DFT results

| crystal | method | remark | inverse interface capacitance 1/C_i (ions frozen) [m²/F] | additional equivalent oxide thickness (EOT) with clamped ions [Å] |
|---|---|---|---|---|
| Ir (111) with a Ca(OH)2 (0001) overlayer | r2SCAN+rVV10 | an idealized interface; this method failed its lab check | -0.7 | -0.3 |
| Fm-3m HfO2(111), distorted by relaxation, on P63/mmc Ru(0001) | r2SCAN+rVV10 | an idealized interface; this method failed its lab check | -1.2 | -0.4 |